Calculated properties

Within a calculation of effective masses (r2SCAN on HSE06's structure, without spin-orbit coupling), NaCuZrSe3 [Cmcm, #63] is found to have a hole mass in the lightest direction of 0.20 mₑ, a hole mass in the heaviest direction of 40.74 mₑ, a holes' distance to the next band at their edge of 0.25 eV, an electrons' least distance to the next band, among the states near their edge of 0.00 eV, a holes' least distance to the next band, among the states near their edge of 0.19 eV and a distance from the electrons' edge to the other spin's of 0.00 eV.

Within a calculation of effective masses (r2SCAN on HSE06's structure, without spin-orbit coupling), RbSbO2 [C2/c, #15] is found to have a hole mass in the lightest direction of 1.19 mₑ, a hole mass in the heaviest direction of 16.52 mₑ, a holes' distance to the next band at their edge of 1.35 eV, an electrons' least distance to the next band, among the states near their edge of 1.30 eV and a holes' least distance to the next band, among the states near their edge of 1.02 eV.

rhombohedral zinc indium sulfide was studied in DFT-r2SCAN, where its hole mass in the lightest direction equals 0.56 mₑ, its holes' distance to the next band at their edge equals 0.00 eV, its electrons' least distance to the next band, among the states near their edge equals 1.42 eV and its least vertical distance from the holes' band to the next, near its edge, in r2SCAN equals 0.00 eV.

Within a calculation of effective masses (r2SCAN on HSE06's structure, without spin-orbit coupling), Li3AuTe2 [Ibam, #72] is found to have a hole mass in the lightest direction of 0.67 mₑ, a hole mass in the heaviest direction of 1.11 mₑ, a holes' distance to the next band at their edge of 0.40 eV, an electrons' least distance to the next band, among the states near their edge of 0.30 eV and a holes' least distance to the next band, among the states near their edge of 0.15 eV.

stannite-type Cu2ZnSiTe4 was studied in a calculation of effective masses (r2SCAN on HSE06's structure, without spin-orbit coupling), where its hole mass in the lightest direction equals 0.449 mₑ, its hole mass in the heaviest direction equals 0.469 mₑ and its holes' distance to the next band at their edge equals 0.00 eV.

indium disilicate [C2/m, #12] was studied in a calculation of effective masses (r2SCAN on HSE06's structure, without spin-orbit coupling), where its hole mass in the lightest direction equals 2.42 mₑ, its hole mass in the heaviest direction equals 23.43 mₑ, its holes' distance to the next band at their edge equals 0.40 eV, its electrons' least distance to the next band, among the states near their edge equals 3.43 eV and its holes' least distance to the next band, among the states near their edge equals 0.00 eV.

Within a calculation of effective masses (r2SCAN on HSE06's structure, without spin-orbit coupling), Mg2Sn(CN2)N2 [I-4m2, #119] is found to have a hole mass in the lightest direction of 1.59 mₑ, a hole mass in the heaviest direction of 2.60 mₑ, a holes' distance to the next band at their edge of 0.00 eV, a least vertical distance from the electrons' band to the next, near its edge, in r2SCAN of 1.19 eV and a holes' least distance to the next band, among the states near their edge of 0.00 eV.

Y2ZrMoO8 [P4/nbm, #125] was studied in a calculation of effective masses (r2SCAN on HSE06's structure, without spin-orbit coupling), where its hole mass in the lightest direction equals 3.27 mₑ, its holes' distance to the next band at their edge equals 0.00 eV, its electrons' least distance to the next band, among the states near their edge equals 0.08 eV, its holes' least distance to the next band, among the states near their edge equals 0.00 eV, its distance from the electrons' edge to the other spin's equals 0.00 eV and its distance from the holes' edge to the other spin's equals 0.00 eV.

Within a calculation of effective masses (r2SCAN on HSE06+D3's structure, without spin-orbit coupling), cesium telluride [Pnma, #62] is found to have a hole mass in the lightest direction of 0.88 mₑ, a hole mass in the heaviest direction of 2.14 mₑ, a holes' distance to the next band at their edge of 0.18 eV, an electrons' least distance to the next band, among the states near their edge of 0.09 eV and a holes' least distance to the next band, among the states near their edge of 0.01 eV.

Within a calculation of effective masses (r2SCAN on HSE06's structure, without spin-orbit coupling), KTlO2 [R-3m, #166] is found to have a hole mass in the lightest direction of 1.52 mₑ, a hole mass in the heaviest direction of 5.90 mₑ, a holes' distance to the next band at their edge of 0.00 eV, an electrons' least distance to the next band, among the states near their edge of 4.39 eV and a holes' least distance to the next band, among the states near their edge of 0.00 eV.

AgNO3·H2O [C2, #5] was studied in r2SCAN+D4, where its hole mass in the lightest direction equals 1.14 mₑ, its holes' distance to the next band at their edge equals 0.03 eV and its mean hole mass within the layers equals 2.00 mₑ.

Within a calculation of effective masses (r2SCAN on HSE06+D3's structure, without spin-orbit coupling), Pd2OBr2 [I41/amd, #141] is found to have a hole mass in the lightest direction of 0.91 mₑ, a hole mass in the heaviest direction of 1.18 mₑ, a holes' distance to the next band at their edge of 0.00 eV, an electrons' least distance to the next band, among the states near their edge of 0.55 eV, a holes' least distance to the next band, among the states near their edge of 0.00 eV and a greatest mass of either carrier in any direction in r2SCAN of 2.62 mₑ.